Formula	Space group	Method	Elastic constant (C11) [GPa]	Elastic constant (C12) [GPa]	Elastic constant (C13) [GPa]	Elastic constant (C33) [GPa]	Elastic constant (C44) [GPa]	Elastic constant (C14) [GPa]
Sc4NiCu2Ag	R-3m	r²SCAN	152	75.4	69.3	157	36.5	-4.0